[GFN1-xTB (tight binding)] In₂Ga₂Al₃P₇ (R3m): volume per atom = 23 Å^3/atom
[DFT (r2SCAN)] CaLa2Pt (Cmcm): ε′(633 nm) = -7.5, imaginary part of the dielectric constant at a wavelength of 633 nm = 15
[hybrid DFT (HSE06)] Ba2In5P5 (Pnma), (100) surface, ending in Ba over Ba and P, from the bulk band edges: E_vac − E_CBM = 1.4 eV
[r2SCAN+rVV10] Fe(110)/B₆As(011̄2) (remark: this method failed a lab check: work of separation): separation work = 3.55 J/m²